Simulation summary

Formula & Symmetry & Theory & Cell volume (56 atoms) [Å³] & Volume per atom [Å³] \\
\hline
Zn$_{8}$InO$_{5}$(BO$_{3}$)$_{2}$(OH)$_{3}$ & C2 & r²SCANh & 702.8 & 12.55 \\